hexagonal Sc₃RhPdPtGa₃ [P6̄] / r2SCAN meta-GGA / optical absorption per unit volume of a small spherical particle in water between 400 and 700 nm: 14 μm²/μm³ / optical absorption per unit volume of a small spherical particle in water between 700 and 1350 nm: 6.0 μm²/μm³
Sc2AgAu2Zn3 [P-4m2] / r2SCAN meta-GGA / optical absorption per unit volume of a small spherical particle in water between 400 and 700 nm: 23 μm²/μm³ / optical absorption per unit volume of a small spherical particle in water between 700 and 1350 nm: 4.7 μm²/μm³
hexagonal Sc₃NiIn [P6₃/mmc] / r2SCAN meta-GGA / optical absorption per unit volume of a small spherical particle in water between 400 and 700 nm: 16 μm²/μm³ / optical absorption per unit volume of a small spherical particle in water between 700 and 1350 nm: 5.5 μm²/μm³
Zn5Ga2 [Ibam] / r2SCAN meta-GGA / optical absorption per unit volume of a small spherical particle in water between 400 and 700 nm: 4.9 μm²/μm³ / optical absorption per unit volume of a small spherical particle in water between 700 and 1350 nm: 1.3 μm²/μm³
cubic AgMg₃S₄ [Pm3̄m] / r2SCAN meta-GGA / optical absorption per unit volume of a small spherical particle in water between 400 and 700 nm: 8.3 μm²/μm³ / optical absorption per unit volume of a small spherical particle in water between 700 and 1350 nm: 27 μm²/μm³
LuNiGa4 [Cmcm] / r2SCAN meta-GGA / optical absorption per unit volume of a small spherical particle in water between 400 and 700 nm: 11 μm²/μm³ / optical absorption per unit volume of a small spherical particle in water between 700 and 1350 nm: 3.9 μm²/μm³
Sc6Ru5Sb [Immm] / r2SCAN meta-GGA / optical absorption per unit volume of a small spherical particle in water between 400 and 700 nm: 14 μm²/μm³ / optical absorption per unit volume of a small spherical particle in water between 700 and 1350 nm: 5.9 μm²/μm³
hexagonal LaPtZn [P6̄2m] / r2SCAN meta-GGA / optical absorption per unit volume of a small spherical particle in water between 400 and 700 nm: 22 μm²/μm³ / optical absorption per unit volume of a small spherical particle in water between 700 and 1350 nm: 5.9 μm²/μm³
hexagonal La₅Ag₃ [P6₃/mcm] / r2SCAN meta-GGA / optical absorption per unit volume of a small spherical particle in water between 400 and 700 nm: 27 μm²/μm³ / optical absorption per unit volume of a small spherical particle in water between 700 and 1350 nm: 4.2 μm²/μm³
trigonal Bi₄InSe₇ [P3̄m1] / r2SCAN+rVV10 / optical absorption per unit volume of a small spherical particle in water between 400 and 700 nm: 6.3 μm²/μm³ / optical absorption per unit volume of a small spherical particle in water between 700 and 1350 nm: 2.4 μm²/μm³
trigonal LaPdPt₂Si₂ [P3̄m1] / r2SCAN meta-GGA / optical absorption per unit volume of a small spherical particle in water between 400 and 700 nm: 23 μm²/μm³ / optical absorption per unit volume of a small spherical particle in water between 700 and 1350 nm: 3.8 μm²/μm³
tetragonal Ba₃Rh₄Si₁₆ [I4/mmm] / r2SCAN meta-GGA / optical absorption per unit volume of a small spherical particle in water between 400 and 700 nm: 16 μm²/μm³ / optical absorption per unit volume of a small spherical particle in water between 700 and 1350 nm: 6.0 μm²/μm³
CsCl-type GdAu / r2SCAN meta-GGA / optical absorption per unit volume of a small spherical particle in water between 400 and 700 nm: 30 μm²/μm³ / optical absorption per unit volume of a small spherical particle in water between 700 and 1350 nm: 6.1 μm²/μm³
tetragonal Ta₂RhPt [I4/mmm] / r2SCAN meta-GGA / optical absorption per unit volume of a small spherical particle in water between 400 and 700 nm: 12 μm²/μm³ / optical absorption per unit volume of a small spherical particle in water between 700 and 1350 nm: 5.7 μm²/μm³
tetragonal Ti₂MoRh₉ [P4/mmm] / r2SCAN meta-GGA / optical absorption per unit volume of a small spherical particle in water between 400 and 700 nm: 5.8 μm²/μm³ / optical absorption per unit volume of a small spherical particle in water between 700 and 1350 nm: 2.4 μm²/μm³
tetragonal Nb₂V₂GeSi [P4mm] / r2SCAN meta-GGA / optical absorption per unit volume of a small spherical particle in water between 400 and 700 nm: 11 μm²/μm³ / optical absorption per unit volume of a small spherical particle in water between 700 and 1350 nm: 5.0 μm²/μm³
tetragonal La₂Pt₃AlGe₄ [P4̄m2] / r2SCAN meta-GGA / optical absorption per unit volume of a small spherical particle in water between 400 and 700 nm: 15 μm²/μm³ / optical absorption per unit volume of a small spherical particle in water between 700 and 1350 nm: 7.2 μm²/μm³
Sr3Ca2Pt2 [C2/m] / r2SCAN meta-GGA / optical absorption per unit volume of a small spherical particle in water between 400 and 700 nm: 41 μm²/μm³ / optical absorption per unit volume of a small spherical particle in water between 700 and 1350 nm: 6.3 μm²/μm³
tetragonal PdPt₁₂Cu₃ [P4/mmm] / r2SCAN meta-GGA / optical absorption per unit volume of a small spherical particle in water between 400 and 700 nm: 13 μm²/μm³ / optical absorption per unit volume of a small spherical particle in water between 700 and 1350 nm: 2.2 μm²/μm³
orthorhombic Nb₃RuIr₂ [Cmmm] / r2SCAN meta-GGA / optical absorption per unit volume of a small spherical particle in water between 400 and 700 nm: 7.7 μm²/μm³ / optical absorption per unit volume of a small spherical particle in water between 700 and 1350 nm: 6.2 μm²/μm³
tetragonal Rh₂TaIn [P4/mmm] / r2SCAN meta-GGA / optical absorption per unit volume of a small spherical particle in water between 400 and 700 nm: 14 μm²/μm³ / optical absorption per unit volume of a small spherical particle in water between 700 and 1350 nm: 4.6 μm²/μm³
tetragonal Sc₅Ni₄In [P4/mmm] / r2SCAN meta-GGA / optical absorption per unit volume of a small spherical particle in water between 400 and 700 nm: 17 μm²/μm³ / optical absorption per unit volume of a small spherical particle in water between 700 and 1350 nm: 10 μm²/μm³
BaZnAlGe2 [I-4m2] / r2SCAN meta-GGA / optical absorption per unit volume of a small spherical particle in water between 400 and 700 nm: 8.9 μm²/μm³ / optical absorption per unit volume of a small spherical particle in water between 700 and 1350 nm: 8.8 μm²/μm³
tetragonal Nb₅VRh₂ [P4̄m2] / r2SCAN meta-GGA / optical absorption per unit volume of a small spherical particle in water between 400 and 700 nm: 9.8 μm²/μm³ / optical absorption per unit volume of a small spherical particle in water between 700 and 1350 nm: 2.7 μm²/μm³
tetragonal MgPt₁₂In₃ [P4/mmm] / r2SCAN meta-GGA / optical absorption per unit volume of a small spherical particle in water between 400 and 700 nm: 12 μm²/μm³ / optical absorption per unit volume of a small spherical particle in water between 700 and 1350 nm: 4.5 μm²/μm³
Au2SnGe [R-3m] / r2SCAN meta-GGA / optical absorption per unit volume of a small spherical particle in water between 400 and 700 nm: 7.0 μm²/μm³ / optical absorption per unit volume of a small spherical particle in water between 700 and 1350 nm: 1.8 μm²/μm³
orthorhombic Sc₂IrGa₆ [Cmmm] / r2SCAN meta-GGA / optical absorption per unit volume of a small spherical particle in water between 400 and 700 nm: 14 μm²/μm³ / optical absorption per unit volume of a small spherical particle in water between 700 and 1350 nm: 4.6 μm²/μm³
orthorhombic Ti₃AgN [Cmcm] / r2SCAN meta-GGA / optical absorption per unit volume of a small spherical particle in water between 400 and 700 nm: 17 μm²/μm³ / optical absorption per unit volume of a small spherical particle in water between 700 and 1350 nm: 4.8 μm²/μm³
LuAuGe [P63mc] / r2SCAN meta-GGA / optical absorption per unit volume of a small spherical particle in water between 400 and 700 nm: 8.3 μm²/μm³ / optical absorption per unit volume of a small spherical particle in water between 700 and 1350 nm: 2.4 μm²/μm³
monoclinic Sc₄Ni₃C₅ [C2/m] / r2SCAN meta-GGA / optical absorption per unit volume of a small spherical particle in water between 400 and 700 nm: 19 μm²/μm³ / optical absorption per unit volume of a small spherical particle in water between 700 and 1350 nm: 6.9 μm²/μm³
rhombohedral Hf₂ZnC [R3m] / r2SCAN meta-GGA / optical absorption per unit volume of a small spherical particle in water between 400 and 700 nm: 21 μm²/μm³ / optical absorption per unit volume of a small spherical particle in water between 700 and 1350 nm: 6.5 μm²/μm³
orthorhombic Mg₈Pt₂Si [Immm] / r2SCAN meta-GGA / optical absorption per unit volume of a small spherical particle in water between 400 and 700 nm: 16 μm²/μm³ / optical absorption per unit volume of a small spherical particle in water between 700 and 1350 nm: 5.2 μm²/μm³